Calculated properties

[DFT (r2SCAN)] LiCa3SbO6 (R-3c, no. 167): F_vib(50 K) = 60 meV/atom, F_vib(100 K) = 59 meV/atom, F_vib(200 K) = 49 meV/atom, F_vib(298 K) = 31 meV/atom, F_vib(600 K) = -61 meV/atom, F_vib(1000 K) = -239 meV/atom
[DFT (r2SCAN)] CaGa2O4 (Pna21, no. 33): F_vib(50 K) = 67 meV/atom, F_vib(100 K) = 65 meV/atom, F_vib(200 K) = 55 meV/atom, F_vib(298 K) = 38 meV/atom, F_vib(600 K) = -50 meV/atom, F_vib(1000 K) = -222 meV/atom
[DFT (r2SCAN)] CaSeO3 (Pnma, no. 62): F_vib(50 K) = 63 meV/atom, F_vib(100 K) = 61 meV/atom, F_vib(200 K) = 50 meV/atom, F_vib(298 K) = 32 meV/atom, F_vib(600 K) = -62 meV/atom, F_vib(1000 K) = -242 meV/atom
[DFT (r2SCAN)] Sr3Ga3SbSi2O14 (P321, no. 150): F_vib(50 K) = 74 meV/atom, F_vib(100 K) = 73 meV/atom, F_vib(200 K) = 63 meV/atom, F_vib(298 K) = 47 meV/atom, F_vib(600 K) = -38 meV/atom, F_vib(1000 K) = -205 meV/atom
[DFT (r2SCAN)] Ba3(AsO4)2 (R-3m, no. 166): F_vib(50 K) = 61 meV/atom, F_vib(100 K) = 57 meV/atom, F_vib(200 K) = 43 meV/atom, F_vib(298 K) = 20 meV/atom, F_vib(600 K) = -86 meV/atom, F_vib(1000 K) = -282 meV/atom
[r2SCAN+U] langasite Ba3Fe3NbSi2O14: F_vib(50 K) = 69 meV/atom, F_vib(100 K) = 67 meV/atom, F_vib(200 K) = 56 meV/atom, F_vib(298 K) = 38 meV/atom, F_vib(600 K) = -54 meV/atom, F_vib(1000 K) = -231 meV/atom
[r2SCAN+U] MgMn2O4 (I41/a, no. 88): F_vib(50 K) = 71 meV/atom, F_vib(100 K) = 70 meV/atom, F_vib(200 K) = 64 meV/atom, F_vib(298 K) = 51 meV/atom, F_vib(600 K) = -25 meV/atom, F_vib(1000 K) = -180 meV/atom
[r2SCAN+U] FeSc2SnO6 (P1, no. 1): F_vib(50 K) = 66 meV/atom, F_vib(100 K) = 65 meV/atom, F_vib(200 K) = 57 meV/atom, F_vib(298 K) = 42 meV/atom, F_vib(600 K) = -40 meV/atom, F_vib(1000 K) = -205 meV/atom
[DFT (r2SCAN)] monoclinic Y2O3 (C2/m, no. 12): F_vib(50 K) = 58 meV/atom, F_vib(100 K) = 57 meV/atom, F_vib(200 K) = 47 meV/atom, F_vib(298 K) = 30 meV/atom, F_vib(600 K) = -62 meV/atom, F_vib(1000 K) = -240 meV/atom
[DFT (r2SCAN)] gamma-CuBr (F-43m, no. 216): F_vib(50 K) = 18 meV/atom, F_vib(100 K) = 10 meV/atom, F_vib(200 K) = -20 meV/atom, F_vib(298 K) = -62 meV/atom, F_vib(600 K) = -235 meV/atom, F_vib(1000 K) = -524 meV/atom
[r2SCAN+rVV10] AgFe2GaTe4 (I-42m, no. 121): F_vib(50 K) = 22 meV/atom, F_vib(100 K) = 15 meV/atom, F_vib(200 K) = -12 meV/atom, F_vib(298 K) = -50 meV/atom, F_vib(600 K) = -212 meV/atom, F_vib(1000 K) = -486 meV/atom
[r2SCAN+U] grattarolaite (Fe3O3(PO4)) (R3m): F_vib(50 K) = 80 meV/atom, F_vib(100 K) = 79 meV/atom, F_vib(200 K) = 71 meV/atom, F_vib(298 K) = 57 meV/atom, F_vib(600 K) = -21 meV/atom, F_vib(1000 K) = -178 meV/atom
[DFT (r2SCAN)] RhAsSe (P213, no. 198): F_vib(50 K) = 38 meV/atom, F_vib(100 K) = 36 meV/atom, F_vib(200 K) = 22 meV/atom, F_vib(298 K) = -2 meV/atom, F_vib(600 K) = -118 meV/atom, F_vib(1000 K) = -330 meV/atom
[DFT (r2SCAN)] TaFeSi (Pnma, no. 62): F_vib(50 K) = 45 meV/atom, F_vib(100 K) = 43 meV/atom, F_vib(200 K) = 30 meV/atom, F_vib(298 K) = 7 meV/atom, F_vib(600 K) = -103 meV/atom, F_vib(1000 K) = -306 meV/atom
[r2SCAN+U] Mg2Mn3O8 (C2/m, no. 12): F_vib(50 K) = 79 meV/atom, F_vib(100 K) = 79 meV/atom, F_vib(200 K) = 74 meV/atom, F_vib(298 K) = 63 meV/atom, F_vib(600 K) = -5 meV/atom, F_vib(1000 K) = -148 meV/atom
[r2SCAN+U] RbUO3 (Pm-3m, no. 221): F_vib(50 K) = 45 meV/atom, F_vib(100 K) = 42 meV/atom, F_vib(200 K) = 28 meV/atom, F_vib(298 K) = 4 meV/atom, F_vib(600 K) = -110 meV/atom, F_vib(1000 K) = -318 meV/atom